NbTi3C4 in R-3m was studied in SevenNet-0 (machine-learned potential), where its unit cell volume (hexagonal axes) equals 252.4 Å³ and its number of atoms in the cell equals 24.

Sr5OSe4 in I4 was studied in r²SCAN+rVV10, where its unit cell volume equals 558.6 Å³ and its number of atoms in the cell equals 20.

Within DFT-r2SCAN, Pb2Sr3Tl2F12 in Cm is found to have a unit cell volume of 709.1 Å³ and a number of formula units Z of 2.

Within PET-OMat-S (machine-learned potential), FeLaSb2 in P4/nmm (remark: not the ground state) is found to have a unit cell volume (8 atoms) of 195.5 Å³.

LiTl3Mo2O8 in P63mc was studied in DFT-r2SCAN, where its unit cell volume (28 atoms) equals 493.1 Å³ and its volume per atom equals 17.61 Å³.

Within DFT-PBEsol, LiGaSTe in Cc is found to have a unit cell volume of 386.3 Å³ and a number of formula units Z of 4.

Cd2HgTe3 in Cmc2_1 was studied in r²SCAN+rVV10, where its unit cell volume (Z = 4) equals 832.1 Å³ and its volume per atom equals 34.67 Å³.

Within PET-OMAD-S (machine-learned potential), AlCuTe2 in I-42d is found to have a unit cell volume (Z = 4) of 431.6 Å³.

Within DFT-r2SCAN, RhNa3O2 in Ibam is found to have a unit cell volume of 333.4 Å³, a number of atoms in the cell of 24 and a volume per atom of 13.89 Å³.

Within DFT-r2SCAN, CdMgSi in Pm is found to have a unit cell volume (72 atoms) of 1507 Å³.

Within DFT-r2SCAN, VCuCs2Te3S in P-1 is found to have a unit cell volume (Z = 2) of 588.5 Å³.

β-acetonitrile (C2H3N) was studied in rVV10, where its unit cell volume equals 225.3 Å³ and its number of formula units Z equals 4.

Ni8Co3 in C2/m was studied in PET-OMat-S (machine-learned potential), where its unit cell volume (22 atoms) equals 237.3 Å³.

Nd4PdO7 in P-1 was studied in DFT-r2SCAN, where its unit cell volume equals 360.5 Å³ and its number of formula units Z equals 2.

Within DFT-r2SCAN, Ag2LaSi2 in Fmmm is found to have a unit cell volume (20 atoms) of 395.5 Å³ and a volume per atom of 19.78 Å³.

Within r²SCAN+SOC, La2Ir4GaSn3 in P-4m2 is found to have a unit cell volume (Z = 1) of 212.4 Å³.

InScS2 in R-3m was studied in MS-PBEl, where its unit cell volume (hexagonal axes) equals 279.3 Å³ and its number of formula units Z equals 3.

Nb5N2 in C222_1 was studied in DFT-r2SCAN, where its unit cell volume equals 400.7 Å³ and its number of formula units Z equals 4.

Within DFT-PBEsol, Ta2Sn2O7 in C2/m is found to have a unit cell volume of 301.5 Å³ and a number of atoms in the cell of 22.

La2SiCl2 in P-3m1 was studied in r²SCAN+rVV10, where its unit cell volume (Z = 1) equals 144.4 Å³.

MnP-type PdGe in Pnma was studied in DFT-PBEsol, where its unit cell volume equals 126.6 Å³ and its number of atoms in the cell equals 8.

BiAlTe3 in P21/m was studied in DFT-r2SCAN, where its unit cell volume (10 atoms) equals 381.5 Å³.

Within r²SCAN+U, NaNbO3 in R3c is found to have a unit cell volume (hexagonal axes) of 359.1 Å³ and a number of formula units Z of 6.

Within DFT-HSE06, Bi2Te4O11 in P2_1/c is found to have a unit cell volume (68 atoms) of 1085 Å³.